Within DFT (PBEsol), TiNiGe (space group Pnma, no. 62) is found to have a unit-cell volume (Z = 4) of 161.7 Å³.
Within r2SCAN meta-GGA, Pt3Pd5Si8 (space group Pm, no. 6) is found to have a volume of the conventional unit cell (16 atoms) of 238.7 Å³.
Within HISS, Ta2W3Co4 (space group P-3m1, no. 164) is found to have a volume of the unit cell of 130.4 Å³ and a number of formula units Z of 1.
Within r2SCAN meta-GGA, Sn5Sb (space group P6/mmm, no. 191) is found to have a unit cell volume of 167.7 Å³, a number of atoms in the cell of 6 and a volume per atom of 27.95 Å³.